Calculated properties

compound  space group  method  remark  result  measured
MgCrO4  Cmcm  HSE06 hybrid DFT  -  computed min. direct gap 4.03 eV; volumetric mass density 3.18 g cm⁻³; E_compound − E_competing phases 8 meV/atom  -
rhombohedral HgHfF₆  R3̄, No. 148  HSE06 hybrid DFT  -  computed min. direct gap 6.26 eV; computed fundamental gap including spin–orbit effects 5.52 eV; computed lowest direct bandgap including spin-orbit interaction 6.11 eV  -
tetragonal DyZnAsO  P4/nmm, No. 129  HSE06 hybrid DFT  4f levels left out  computed min. direct gap 1.76 eV; computed fundamental gap including spin–orbit effects 1.65 eV  -
tetragonal CuMg₂GaTe₄  I4̄2m, No. 121  HSE06 hybrid DFT  -  computed min. direct gap 1.94 eV  -
monoclinic C₁₅H₁₁F₃N₂O₂Pd  Cc, No. 9  HSE06 hybrid DFT  -  computed min. direct gap 3.66 eV; computed fundamental gap including spin–orbit effects 3.23 eV  -
monoclinic C₅H₅N₅  P2₁/c, No. 14  HSE06 hybrid DFT  -  computed min. direct gap 5.13 eV; computed fundamental gap including spin–orbit effects 5.10 eV  -
hafnon (hafnium(IV) silicate)  -  HSE06 hybrid DFT  -  computed min. direct gap 7.61 eV; computed fundamental gap including spin–orbit effects 7.24 eV; volumetric mass density 6.94 g cm⁻³; E_compound − E_competing phases -22 meV/atom  density 7 g/cm³ (tetragonal, 298 K); HfSiO4 (amorphous): band gap 6.0 eV
trigonal Cs₃BiU₂S₉  P3̄m1, No. 164  HSE06 hybrid DFT  -  computed min. direct gap 1.26 eV; computed fundamental gap including spin–orbit effects 0.74 eV; computed lowest direct bandgap including spin-orbit interaction 0.94 eV  -
tetragonal ZnTa₂N₄  I4̄2d, No. 122  r2SCAN meta-GGA  -  computed min. direct gap 0.90 eV  -
yttrium gallium garnet (YGG)  -  r2SCAN meta-GGA  -  computed min. direct gap 4.26 eV  band gap 6.6 eV (garnet, 298 K)
alpha-gadolinium metaborate  -  HSE06 hybrid DFT  -  computed min. direct gap 7.53 eV  -
C26H20B2Cl2N4O4  P-1  HSE06 hybrid DFT  -  computed min. direct gap 1.89 eV; computed fundamental gap including spin–orbit effects 1.89 eV  -
triclinic Ca₃Y₃N₅  P1̄, No. 2  HSE06 hybrid DFT  -  computed min. direct gap 0.75 eV; computed fundamental gap including spin–orbit effects 0.75 eV  -
monoclinic LaIO₅  C2/c, No. 15  HSE06 hybrid DFT  -  computed min. direct gap 3.28 eV; computed fundamental gap including spin–orbit effects 3.04 eV; computed lowest direct bandgap including spin-orbit interaction 3.29 eV  -
LiTl2AlF6  Fm-3m  HSE06 hybrid DFT  -  computed min. direct gap 5.51 eV; computed fundamental gap including spin–orbit effects 5.29 eV; computed lowest direct bandgap including spin-orbit interaction 5.29 eV  -
monoclinic BiTeO₄  Cc, No. 9  r2SCAN meta-GGA  -  computed min. direct gap 3.17 eV; computed fundamental gap including spin–orbit effects 2.89 eV  -
Cs3SbO4  Pnma  HSE06 hybrid DFT  -  computed min. direct gap 4.57 eV  -
trigonal MgHgS₂  P3m1, No. 156  HSE06 hybrid DFT  -  computed min. direct gap 1.76 eV; computed fundamental gap including spin–orbit effects 1.73 eV; computed lowest direct bandgap including spin-orbit interaction 1.73 eV  -
MnCrO4  Cmcm  HSE06 hybrid DFT  -  computed min. direct gap 1.41 eV  -
tetragonal SrS₃ (strontium trisulfide)  P4̄2₁m, No. 113  HSE06 hybrid DFT  -  computed min. direct gap 2.58 eV; computed fundamental gap including spin–orbit effects 2.57 eV  -
orthorhombic CaIn₂O₄ (calcium indium oxide)  Pnma, No. 62  HSE06 hybrid DFT  -  computed min. direct gap 3.53 eV; computed fundamental gap including spin–orbit effects 3.53 eV  band gap 3.2 eV (powder, approximate, RuO2-loaded photocatalyst)
orthorhombic SnWO₄ (tin(II) tungstate)  Pnna, No. 52  r2SCANh  -  computed min. direct gap 2.21 eV; computed fundamental gap including spin–orbit effects 2.10 eV; volumetric mass density 7.40 g cm⁻³; E_compound − E_competing phases 7 meV/atom  band gap 1.7 eV (α, approximate); SnWO4 (β, cubic, P213): band gap 2.6 eV
HoYGeI2  P3m1  HSE06 hybrid DFT  4f levels left out  computed min. direct gap 0.96 eV  -
monoclinic Rb₃DyHo₂O₆  C2/m, No. 12  r2SCAN meta-GGA  4f levels left out  computed min. direct gap 4.19 eV  -